* tetragonal BaYSe2H (space group P4/mmm, tetragonal): CAM-B3LYP conventional cell volume (5 atoms) 134.1 Å³
* Pt2GeSi (space group Pmc21): GGA-PBEsol conventional cell volume 124.5 Å³, number of formula units Z 2
* tetragonal Ti3Co2Ni (space group P4/mmm, tetragonal): r²SCAN conventional cell volume 80.10 Å³, number of atoms in the cell 6
* NbI5 (space group P-1): r²SCAN conventional cell volume (Z = 2) 502.3 Å³, volume per atom 41.86 Å³
* hexagonal YFBr2 (space group P63/mmc, hexagonal): r²SCAN+D3(BJ) conventional cell volume 190.0 Å³, number of formula units Z 2
* MnFe2Pt4Ni4 (space group Immm): r²SCAN conventional cell volume (22 atoms) 287.1 Å³
* trigonal LaScAg2Cd2As4 (space group P3m1, trigonal): PET-OMAD-S (machine-learned potential) conventional cell volume (Z = 2) 437.3 Å³
* V5Si3 (space group I4/mcm): r²SCAN conventional cell volume (Z = 4) 410.6 Å³, volume per atom 12.83 Å³
* rhombohedral Rh3Pb2S2 (space group R-3m, rhombohedral): r²SCAN conventional cell volume (hexagonal axes, 21 atoms) 401.7 Å³, volume per atom 19.13 Å³
* orthorhombic CsRbLi4F6 (space group Cmmm, orthorhombic): r²SCAN conventional cell volume (Z = 2) 307.5 Å³
* scotlandite (PbSO3): r²SCAN conventional cell volume (Z = 2) 147.0 Å³
* tetragonal Sr2VInAl2S8 (space group P-42m, tetragonal): PET-OMat-S (machine-learned potential) conventional cell volume (Z = 1) 355.0 Å³
* monoclinic BeCdSn2SbAs3 (space group Cm, monoclinic): GGA-PBEsol conventional cell volume (16 atoms) 417.0 Å³, volume per atom 26.06 Å³
* rhombohedral Ca4P2ClI (space group R-3m, rhombohedral): GGA-PBEsol conventional cell volume (hexagonal axes) 637.0 Å³, number of formula units Z 3
* Y5Mg (space group P-6m2): r²SCAN+SOC conventional cell volume 193.2 Å³, number of formula units Z 1
* orthorhombic Cs2ZnSn3Se8 (space group P212121, orthorhombic): revPBE (remark: it relaxed far from the starting structure) conventional cell volume (56 atoms) 2335 Å³